{"compound": "orthorhombic Fe8Al4C", "space_group": "Pmm2, No. 25", "method": "r²SCAN", "average partial charge on iron by Bader partitioning [e]": -0.39, "average partial charge on aluminum by Bader partitioning [e]": 1.22, "average partial charge on carbon by Bader partitioning [e]": -1.79}